Simulation summary

r²SCAN+U predicts that AgMoF₆ (P-1) has a bulk modulus of 14 GPa.
r²SCAN gives Mg₃Ni (P4₂/mnm) a bulk modulus of 55 GPa.
r²SCAN predicts that Bi2Ir2O7 (Fd-3m) has a bulk modulus of 205 GPa.
r²SCAN predicts that Ni₅Ga₆ (Immm) has a bulk modulus of 158 GPa.
PET-OMAD-S (machine-learned potential) predicts that Ga₄InSb₅ (Imm2) has a bulk modulus of 46 GPa.
r²SCAN gives Zr₃Cu₂Zn₇ (R-3m) a bulk modulus of 122 GPa.
MACE-MPA-0 (machine-learned potential) gives Ni₅PbGe (P4/mmm) (in the Pt₅PbGe lattice) a bulk modulus of 32 GPa.
r²SCAN+rVV10 predicts that C₁₈H₈B₂N₄S₄ (P-1) has a bulk modulus of 13 GPa.
r²SCAN predicts that Y₄Ag₂InGa (R-3m) has a bulk modulus of 70 GPa.
r²SCAN predicts that Hf₂CuB₃ (P-3m1) has a bulk modulus of 195 GPa.
r²SCAN gives PaZrOs (I4mm) a bulk modulus of 133 GPa.
PET-OMAD-S (machine-learned potential) gives FeB-type HfSi (Pnma) a bulk modulus of 144 GPa.
r²SCAN gives CaLaAl₂Si₂ (P-3m1) a bulk modulus of 68 GPa.
r²SCAN+U predicts that MgVSi2O6 (C2/c) has a bulk modulus of 124 GPa.
r²SCAN gives Mg₃CoMn₆O₁₆ (P3m1) (remark: not the ground state) a bulk modulus of 165 GPa.
rVV10 predicts that B₂Cl₃I₃ (Pm) has a bulk modulus of 9 GPa.
r²SCAN gives Hf₂NbIrO₈ (Cmm2) a bulk modulus of 244 GPa.
r²SCAN predicts that beta-RbNdMo₂O₈ has a bulk modulus of 32 GPa.
r²SCAN gives Ba3Al2P4 (C2/c) a bulk modulus of 47 GPa.
r²SCAN gives HfNbInC (P-3m1) a bulk modulus of 153 GPa.
r²SCAN predicts that Ag₂CuP₄O₁₂ (C2/c) has a bulk modulus of 47 GPa.
r²SCAN gives Sr6RhPt (P-31c) a bulk modulus of 21 GPa.
r²SCAN gives InZrS₂ (P-3m1) a bulk modulus of 37 GPa.
r²SCAN gives FeCo₂Ni₈ (C2/m) a bulk modulus of 216 GPa.
r²SCAN gives Ca3MgSe4 (Cmmm) a bulk modulus of 55 GPa.
r²SCAN+U+rVV10 gives AlWO₂Cl₄ (C2/m) a bulk modulus of 46 GPa.
r²SCAN gives AgIn(SeO₄)₂ (R-3) a bulk modulus of 43 GPa.
r²SCAN gives CsCu₂Au₃ (P6/mmm) a bulk modulus of 67 GPa.
r²SCAN predicts that ErMoB₄ (Pbam) has a bulk modulus of 227 GPa.
r²SCAN predicts that YSc₅ (P-62m) has a bulk modulus of 53 GPa.
r²SCAN predicts that Ti₃Ga₂ (P4/mbm) has a bulk modulus of 122 GPa.
r²SCAN+rVV10 predicts that C₈H₈O₁₄P₂Sn₄ (P2₁/c) has a bulk modulus of 21 GPa.